Compound	Symmetry	Case	Theory	Result
lanthanum copper germanide (LaCu2Ge2)	I4/mmm, #139	-	r2SCAN	bulk elastic modulus 102 GPa
Hg7S6Se	R3m, #160	-	Stillinger-Weber (force field)	lowest optical phonon frequency at Γ (imaginary shown as negative) 22.19 1/cm
scandium manganese boride (ScMn2B)	Cmcm, #63	(041) slab	r2SCAN	WF 3.57 eV
fenaksite (FeNaKSi4O10)	-	-	r2SCAN+U	C44 32.5 GPa; C55 32.4 GPa; C66 31.1 GPa; C14 2.4 GPa; C15 -5.6 GPa; C16 -11.7 GPa